Calculated properties

anisotropic Eliashberg theory in r2SCAN predicts that YPdGa2 (space group Cmcm) has an anisotropic Eliashberg Tc (r2SCAN) of 0.1 K.